Simulation summary

| Formula | Symmetry | Theory | Formation energy [eV per atom] |
|---|---|---|---|
| ordered Cs₀.₅Rb₀.₅F | No. 123 | r2SCAN | -2.8 |